DFT results

When Pt₃Ni₃Cd₂ (space group Pmmm) (in the ferromagnetic phase) is calculated with r²SCAN (remark: doubtful), the formation energy from the elements is -0.09 eV atom⁻¹.

When Pd₆NiAg (space group P4/mmm) (+0.5% [001] uniaxial strain) is calculated with PBEsol+DMFT, the maximum long-time d-shell magnetic moment in the paramagnetic phase is 0.862 μ_B and the largest instantaneous d-shell moment m_inst is 1.049 μ_B.

When P-3m1 Pr2O3(0001) on R-3m RbErO2(0001) is calculated with r2SCAN+rVV10 with HSE06 band edges (remark: 4f levels left out), the valence band lineup (Pr₂O₃ measured from RbErO₂) is -3.62 eV and the conduction band lineup (Pr₂O₃ measured from RbErO₂) is -3.51 eV.

We ran r²SCAN on Li₄Ra₃P₄ (space group Immm) and found that its energy above the convex hull is 16 meV per atom, its crystal binding energy relative to isolated atoms is 3.14 eV atom⁻¹, its mass density is 5.13 g/cc and its energy of formation including the spin-orbit interaction is -0.940 eV atom⁻¹.

We ran r²SCAN on K₂MgPt₂O₆ (space group C2/m) and found that its Pugh ratio (K/G) is 1.94, its longitudinal acoustic velocity is 4.94 km s⁻¹, its transverse speed of sound is 2.73 km s⁻¹, its Debye-averaged speed of sound is 3.04 km s⁻¹, its Debye temperature T_D is 378 K and its theoretical minimum κ_L is 1.0 W m-1 K-1.

We ran r²SCAN on CeRuIn₅ (space group P4/mmm) and found that its atomic volume is 23.7 Å3/atom.

When BaSrSn(001) (space group Pnma) (terminated by Ba over Sn, from the bulk band edges) is calculated with r²SCAN, the surface electron affinity is 1.90 eV.

We ran r²SCAN on a substitutionally disordered alloy of Pd₀.₂₅₄Ir₀.₇₄₆ (space group Fm3̄m) and found that its atomic volume is 14.3 Å3/atom.

We ran r2SCAN+rVV10 on CrSbSe₄ (space group C2/m) (at 300 kelvin) and found that its median phonon group velocity (heat-carrying modes, minimum-κ direction) is 1.3 km s⁻¹ and its median τ_ph (heat carriers, lowest-κ direction) is 66 ps.

We ran r²SCAN on La₂PtAu₃ (space group Pmm2) and found that its formation energy from the elements is -0.94 eV atom⁻¹.

We ran PET-OMat-S (machine-learned potential) on NiAu₂Zn (space group P4/mmm) and found that its formation energy from the elements is -0.14 eV atom⁻¹.

We ran r2SCAN+U and HSE06 on ErCrTeO6 (space group P-31c) and found that its ε_∞ is 3.82, its ionic part of the relative permittivity is 7.92, its refractive index (RI) is 1.95, its optical anisotropy Δn is 0.158, its reflectance R (hν < E_g) is 0.104 and its electronic part of the polarisability (α_el) is 12.5 Å³ per formula unit.

When TiGe₇O₁₆ (space group Immm) is calculated with HSE06, the formation energy from the elements is -1.87 eV atom⁻¹.

When Ba₂VS₃F₂ (space group Pnma) is calculated with r²SCAN, the absolute value of the nuclear quadrupole coupling constant of vanadium is 2.53 MHz, the highest-frequency V NQR line is 0.527 MHz, the electric field gradient V_zz at F is -0.33 ×10²¹ V/m² and the electric field gradient asymmetry η at the fluorine nucleus is 0.86.

When Al₂B₃As₃Sb₂(010) (space group Imm2) (3.7 Å thick) is calculated with PET-MAD-S 1.6 (machine-learned potential) (remark: doubtful: the cells may differ in a second way, such as a distortion that only some of them made, so their differences needn't come from the stated change), the surface energy is 0.57 J/m².

We ran HSE06 on K2TlCeSe4 (space group P2/m) and found that its theoretical energy band gap is 0.00 eV.

When TiAu2 (space group I4/mmm) is calculated with RPBE, the spin moment at the Ti site is 0.54 μ_B.

We ran HSE06 on Ag₃ThI₈ (space group R3̄m) and found that its theoretical band gap in one spin channel is 3.30 eV.

We ran HSE06 on CsTlRuBr₆ (space group P312) and found that its theoretical E_g (direct) is 1.42 eV, its theoretical band gap with SOC is 1.21 eV and its theoretical E_g^dir (with SOC) is 1.28 eV.

When CaGa4O7 (space group C2/c) is calculated with r²SCAN, the first-order pressure coefficient of the electronic gap is 38.2 meV/GPa, the theoretical band-gap deformation potential dE_g/d ln V is -4.33 eV, the theoretical derivative of the smallest direct gap with respect to ln V is -4.33 eV and the inverse volume compressibility is 113 GPa.

We ran r2SCAN + SOC on kalicinite (KHCO₃) and found that its energy separation of the spin-split valence bands is 0.00 meV, its valence-band spin-splitting coefficient α is 0.00 eV Å, its spin splitting of the conduction band is 0.00 meV and its spin-splitting coefficient α for conduction electrons is 0.00 eV Å.

When YCu₇O₁₂(110) (space group Im3̄) (terminated by a half layer of O over 2 O and O, from the bulk band edges) is calculated with r²SCAN, the surface electron affinity is 6.13 eV.

When C₁₆H₁₅NO₈ (space group P1̄) is calculated with r2SCAN+rVV10, the energy above the convex hull is 192 meV per atom, the crystal binding energy relative to isolated atoms is 5.10 eV atom⁻¹ and the mass density is 1.66 g/cc.

We ran r2SCAN+rVV10 on a film of tetragonal Pt₃Ge(112) on rhombohedral KLaO₂(101̄4) and found that its shortest interfacial contact distance is 1.81 angstrom and its interface dipole barrier is 2.90 eV.

When Cu₂CrS₄ (space group P4̄2m) (at 300 kelvin) is calculated with r2SCAN+rVV10, the 50% quantile of the κ_L-weighted phonon frequency distribution is 49 1/cm and the 90% quantile of the κ_L-weighted phonon frequency distribution is 138 1/cm.

We ran r²SCAN on ScHf₂Ni₂ (space group P4/mbm) and found that its theoretical band gap with SOC is 0.00 eV.

We ran r²SCAN on La₂Pd₂Pt₆P (space group Amm2) and found that its optical dielectric constant (real part, 633 nm) is -2.7 and its dielectric loss factor ε″ at 633 nm wavelength is 25.

We ran r²SCAN on Ho₂HgO₄ (space group C2/m) (at 600 kelvin) and found that its median free path of the heat carriers is 23 nm, its median v_g of heat-carrying phonons is 2.1 km s⁻¹ and its κ-weighted median phonon relaxation time is 8.9 ps.

We ran r²SCAN on MgZn₄O₅ (space group P3m1) and found that its isochoric specific heat capacity (298 K) is 0.534 J/g·K.

We ran r²SCAN on BaAg₆In₆ (space group Immm) and found that its reflectivity at 450 nm is 70 %, its reflectivity at 550 nm is 73 %, its reflectivity at 633 nm is 74 % and its reflectivity at 650 nm is 74 %.

We ran r²SCAN on ZrCoBN (space group P4/nmm) and found that its unscreened intraband plasma energy is 4.43 eV, its α_s (opaque sample) is 53 %, its T_vis of a 10 nm film is 27 %, its hyperbolic bandwidth is 0.00 eV and its average interband ε₂ between 800 and 2500 nm is 11.

When a (010) slab of NiFeO(PO₄) (space group Pnma) (terminated by a half layer of Ni over O, from the bulk band edges) is calculated with HSE06, the surface ionization energy is 7.66 eV.